Calculated properties

calcium platinum germanide CaPtGe2 (#71) | r2SCAN meta-GGA | ⟨ε2^inter⟩ (800–2500 nm) 25
Cs2Te (cesium telluride) (#62), holes | r²SCAN+SOC | peak relaxation-time-normalized power factor at 300 K 5.7 ×10¹⁰ W/(m K² s) | peak relaxation-time-normalized power factor at 600 K 7.7 ×10¹⁰ W/(m K² s) | peak relaxation-time-normalized power factor at 900 K 8.6 ×10¹⁰ W/(m K² s)
MoSnO4 (P213), +3% biaxial strain in the (001) plane | DFT (PBEsol) | lowest zone-center optical phonon frequency (negative if imaginary) 36.13 cm-1 | mean high-frequency relative permittivity 4.516 | orientationally averaged refractive index in the long-wavelength limit 2.125
Cs2UBr4F2 (#12) | r²SCAN+U | Cs-site Vzz 3.40 ×10²¹ V/m² | EFG asymmetry parameter η at the Cs site 0.20 | magnitude of e²qQ/h at the Cs site 0.282 MHz | highest zero-field quadrupole resonance frequency of the Cs nuclei 0.060 MHz | Br-site Vzz 9.77 ×10²¹ V/m² | EFG asymmetry parameter η at the Br site 0.69